Simulation summary

Formula, Symmetry, System, Theory, Remark, Result, observed
cristobalite-type BPO4, I-4, +1% biaxial strain in the (100) plane, DFT-PBEsol, -, hole effective mass (harmonic mean over directions) 3.745 mₑ; Voigt–Reuss–Hill shear modulus 59.84 GPa; isotropic Young's modulus in the Voigt–Reuss–Hill (VRH) scheme 130.7 GPa; energy relative to the unstrained structure 1.141 meV/atom; direction-averaged in-plane stress σip (positive for tension) 1.883 GPa, -
rock-salt SrO, Fm-3m, -0.5% equibiaxial strain in (111), GLLB-SC, doubtful, hole effective mass (harmonic mean over directions) 1.329 mₑ, -
AlGaO₃, R3c, -, DFT (LDA), -, hole effective mass (harmonic mean over directions) 1.452 mₑ, -
Rb5AgTe3, P-62m, at 1 GPa, DFT (LDA), -, hole effective mass (harmonic mean over directions) 1.795 mₑ, -
CdZn₃O₄, P-43m, -, DFT-PBEsol, doubtful: the gap is so narrow that the bands may be inverted, hole effective mass (harmonic mean over directions) 0.176 mₑ, -
high quartz (SiO₂), -, uniaxial strain ε = +0.5% along [1-100], AM05, doubtful, hole effective mass (harmonic mean over directions) 2.987 mₑ, -
GaAs, -, +0.75% shear deformation between [110] and [001], PBE+D3, doubtful: the gap is so narrow that the bands may be inverted, hole effective mass (harmonic mean over directions) 0.048 mₑ, unstrained GaAs (F-43m): hole mass = 0.51 m_e (density-of-states)
CdTe, -, pressurized to 1.5 GPa, DFT-PBE, -, hole effective mass (harmonic mean over directions) 0.149 mₑ, "CdTe (zincblende, F-43m) at ambient pressure: hole mass = 0.66 m_e (77 K)"